Calculated properties

When K3Pt2Tl3 (P-62m) is calculated with r²SCAN+rVV10, the net moment is 0.00 μB per formula unit.
When Sc4Nb5C4N5 (P-3m1) is calculated with r²SCAN, the net moment is 0.00 μB per formula unit.
We ran PBEsol on perovskite KNiF3 (remark: other calculations of this phase find no net moment) and found that its net moment is 2.0 μB per formula unit.
We ran r²SCAN on Tm3Pd2In3 (P-62m) (remark: 4f moments left out) and found that its net moment is 0.00 μB per formula unit.